* RbSi [I41/acd]: DFT (r2SCAN) bulk modulus B_0 17 GPa
* Pt3S2 [Immm]: r2SCAN+rVV10 intermediate principal plasma energy normalized to the largest 0.97, flat-surface absorptance averaged over the solar spectrum 51 %, visible light transmittance of a film 10 nm thick 29 %, LSPR quality factor −ε′/ε″ (λ = 633 nm) 0.00, reflectivity at 633 nm 46 %, reflectance difference between polarizations at 633 nm 7 points
* Al2Sr3P4 [C2/c]: hybrid DFT (HSE06) computed band gap 1.97 eV
* Fe7Ni2 [P-3m1], (12-33) surface: DFT (r2SCAN) workfunction 4.19 eV
* TiAg2BaSe3S [P1], hole transport: HSE06 + spin-orbit coupling Seebeck coefficient α for a doping density of 1e+18/cm³ at 900 K 535 μV K⁻¹, Seebeck coefficient α for a doping density of 1e+19/cm³ at 900 K 339 μV K⁻¹, Seebeck coefficient α for a doping density of 1e+20/cm³ at 900 K 159 μV K⁻¹
* cubic Laves phase Al2U: HISS density of electronic states g(E) within roughly 0.2 eV on either side of the Fermi level 0.274 states/eV per atom, spin polarisation near the Fermi level -34.06 %, largest on-site spin moment 2.512 μ_B
* CoIr2Nb [P4/mmm]: DFT (LDA) (remark: doubtful: it includes the strain energy of another functional's geometry) E_form -0.50 eV per atom
* PdCuO3 [Cmmm]: r2SCAN+U average net Bader charge per Cu atom 1.21 e, average net Bader charge per Pd atom 1.51 e, average net Bader charge per O atom -0.91 e
* YV2Ru2 [I4/mmm]: DFT (r2SCAN) (remark: The state that began with all its spins parallel has lost its moments, and lies 3.1 meV per spin above this order in r2SCAN, which is far less than parallel spins do in the model. So its spins don't follow the model, and none of these values can be relied on) mean combined spin moment of each V atom and the polarization it induces 0.41 μ_B
* AgAuPdLa(11-20) [R3m], 9.2 Å thick film: DFT (PBEsol) density of electronic states g(E) within roughly 0.2 eV on either side of the Fermi level 0.514 states/eV per atom
* HfMnAl [Imma]: DFT (r2SCAN) magnetization M 0.00 μ_B/atom
* K3V2O6 [Cmmm]: hybrid DFT (HSE06) computed E_g (direct) 2.36 eV, calculated density 3.35 g/cm3